BaCaBe2(BO3)2F2 (space group P-3c1) by DFT (r2SCAN) → calculated minimum vertical gap between the valence and conduction bands 6.91 eV
BaZn3(BO3)2F2 (space group P-3) by hybrid DFT (HSE06) → calculated minimum vertical gap between the valence and conduction bands 6.00 eV, calculated band gap with SOC 5.68 eV
RbAuAl2Te4 (space group P-1) by hybrid DFT (HSE06) → calculated minimum vertical gap between the valence and conduction bands 2.61 eV
Ag2TeO4 (space group C2/c) by DFT (r2SCAN) → calculated minimum vertical gap between the valence and conduction bands 0.27 eV, calculated band gap with SOC 0.25 eV